## Ca$_{3}$Ir in Cmcm, No. 63
r2SCAN+rVV10 results
average Bader charge of Ca: 1.08 e
average Bader charge of Ir: -3.23 e

## LaHfTiIr2 in I-4m2
r2SCAN results
C$_{abs}$/V of a small sphere in water (400–700 nm): 14 μm²/μm³
C$_{abs}$/V of a small sphere in water (700–1350 nm): 5.5 μm²/μm³

## B2 cesium bromide
revTPSS results
elastic stiffness c33: 27.9 GPa
elastic stiffness c44: 7.0 GPa
elastic stiffness c66: 7.0 GPa
expt.: C44 = 7.5 GPa (single crystal, 293 K, ultrasonic)

## delafossite LuAgO2 in R-3m, (0001) surface, ending in half a plane of Ag over O
r2SCAN results
γ$_{surf}$: 1.22 J m⁻²

## Y2C3 in I-43d, at 8 GPa
r2SCAN results
V/N: 13.2 Å³/atom

## Bi$_{3}$InS$_{6}$ in Cmc2$_{1}$, No. 36
r2SCAN+rVV10 and r2SCAN results
maximum energy harvesting figure of merit: 16.8 GPa

## Y$_{4}$ZnAl$_{3}$ in P4/mmm, No. 123
r2SCAN results
electronic DOS at the Fermi energy: 0.42 per eV per atom

## Zn$_{2}$SnO$_{4}$(010) [spinel (110)] with a Fe(100) overlayer
r2SCAN+rVV10 with HSE06 band edges results
remark: this method failed a lab check: a barrier's change between two metals on one substrate
electron Schottky barrier: -0.0838 eV
hole Schottky barrier: 2.90 eV

## Cs$_{3}$NbH$_{8}$ in Cm, No. 8
r2SCAN shifted to the HSE06 gap results
zero-frequency electronic refractive index: 1.79
ion-clamped dielectric constant: 3.21
refractive index at a wavelength of 589 nm: 1.84
long-wavelength birefringence: 0.014
birefringence value (Δn) at λ = 589 nm: 0.017
Abbe's number: 24

## Sc$_{3}$Pd$_{2}$Zn$_{3}$ in P$\bar{6}$2m, No. 189
PET-OMAD-S (machine-learned potential) results
Voigt–Reuss–Hill shear modulus: 35.19 GPa
VRH-averaged elastic modulus E: 93.67 GPa
elastic stiffness c11: 138.7 GPa
elastic stiffness c12: 66.63 GPa
elastic stiffness c13: 77.60 GPa
elastic stiffness c33: 111.6 GPa

## Hf$_{2}$CoN in Cmcm, No. 63
r2SCAN results
softest optical mode frequency at q = 0 (negative if unstable): 28.83 1/cm

## TaMnP in Pnma, No. 62
r2SCAN results
electronic DOS at the Fermi energy: 0.49 per eV per atom

## YSe(100)/HfH$_{2}$(101) interface
r2SCAN+rVV10 results
work of interfacial separation: 1.05 J m⁻²
minimum interfacial distance: 2.27 Å
contact potential difference Φ(film) − Φ(substrate): -0.954 eV

## tin(IV) selenite in P2$_{1}$/c, No. 14
r2SCAN results
Sn 5s electron count per atom (filled states): 0.6
barycentre of the filled part of the Sn 5s band referenced to the valence band edge E$_{v}$: -7.32 eV
Sn 5p electron count per atom (filled states): 1.0
barycentre of the filled part of the Sn 5p band referenced to the valence band edge E$_{v}$: -4.85 eV
Se 4p electron count per atom (filled states): 2.1
barycentre of the filled part of the Se 4p band referenced to the valence band edge E$_{v}$: -4.64 eV

## Sr$_{2}$HgO$_{2}$Cl$_{2}$ in C2/m, No. 12, -1% biaxial strain in the (001) plane
HSE06+BSE results
exciton binding energy (lowest direct state): 1.439 eV
optical gap (lowest bright exciton): 4.653 eV
n(589 nm) with excitonic effects: 1.980

## ThNAt in P4/nmm, No. 129, substitutional carbon impurity at the nitrogen site (C$_{\mathrm{N}}$), 1 in 8
rVV10 results
M$_{tot}$ per cell: 1 μB
max. atomic spin moment m$_{s}$: 0.407 μB

## Na$_{3}$LaHo$_{2}$Te$_{6}$ in C2/m, No. 12
r2SCAN+rVV10 results
average Bader volume per Na atom: 10.1 Å³
average Bader volume per La atom: 23.1 Å³
average Bader volume per Ho atom: 17.5 Å³
average Bader volume per Te atom: 48.9 Å³

## SrPdPtO$_{6}$ in P312, No. 149
HSE06 results
calculated E$_{g}$: 1.01 eV

## La$_{2}$SbO$_{5}$F in P2$_{1}$/c, No. 14
r2SCAN shifted to the HSE06 gap results
lowest photon energy with direct absorption coefficient α$_{dir}$ ≥ 1 μm⁻¹: 5.82 eV
calculated blueshift of the absorption onset from the bandgap: 0.18 eV
lowest photon energy with direct absorption coefficient α$_{dir}$ ≥ 10 μm⁻¹: 6.04 eV
α$_{direct}$ at λ = 589 nm: 0.00 per μm
ideal solar conversion efficiency of a 0.5 micron thick PV cell without phonon-assisted absorption: 0.0 %

## Ba$_{2}$SrO$_{3}$ in Immm, No. 71
TASK results
remark: doubtful
direction-averaged hole mass m$_{h}$ (harmonic mean): 0.992 m_0

## Sr$_{3}$Rh$_{7}$Sn$_{2}$ in R$\bar{3}$m, No. 166
r2SCAN results
electronic DOS at the Fermi energy: 0.82 per eV per atom

## ordered ZrTa$_{1.5}$Nb$_{1.5}$O$_{6}$ in P1, No. 1
r2SCAN results
V/N: 14.0 Å³/atom

## ordered Hg$_{0.5}$Cd$_{0.5}$Se$_{0.75}$Te$_{0.25}$ in Pm, No. 6
PBEsol results
Hg-site bond length averaged over the 4 nearest neighbours: 2.690 Å

## Zr$_{5}$Sb$_{3}$N in P6$_{3}$/mcm, No. 193
r2SCAN results
Zr–N nearest-neighbor distance: 2.35 Å
d$_{NN}$(Zr–Zr): 2.92 Å
Zr–Sb nearest-neighbor distance: 2.93 Å

## La$_{2}$ScIr$_{4}$As$_{3}$ in P$\bar{4}$m2, No. 115
r2SCAN results
ε″ (interband, 3 eV): 18
ε″ (interband, 5 eV): 11

## DyMo6S8 in R-3
r2SCAN results
elastic stiffness constant C$_{11}$: 134 GPa
elastic stiffness constant C$_{12}$: 54.9 GPa
elastic stiffness constant C$_{13}$: 71.2 GPa
elastic stiffness constant C$_{33}$: 253 GPa
elastic stiffness constant C$_{44}$: 57.9 GPa
elastic stiffness constant C$_{14}$: 17.9 GPa

## MnUTe$_{3}$ in Cmcm, No. 63
r2SCAN+rVV10 results
V/N: 28.2 Å³/atom

## CaZrIr2Al in I-4m2
r2SCAN results
bulk modulus: 127 GPa

## CrNi$_{2}$Pt in I$\bar{4}$m2, No. 119
r2SCAN results
free-carrier plasma frequency: 3.89 eV
root-mean-square Fermi velocity: 2.73 ×10⁵ m/s
interconnect figure of merit ρλ: 9.47 ×10⁻¹⁶ Ω m²
minimum plasma frequency: 3.30 eV
largest principal plasma frequency: 4.15 eV
product of resistivity and electron mean free path along the most favourable axis: 8.83 ×10⁻¹⁶ Ω m²

## Al7P2Sb5 in R3m
HISS+SOC results
calculated E$_{g}$: 0.99 eV

## FePt$_{6}$Al in P4/mmm, No. 123
r2SCAN results
ρ × λ (worst axis): 12.2 ×10⁻¹⁶ Ω m²

## SnAs$_{4}$Te$_{7}$ in P$\bar{3}$m1, No. 164
r2SCAN+rVV10 results
effective mass of conduction electrons within the a–b plane: 0.14 m_0
c-axis electron effective mass: 0.48 m_0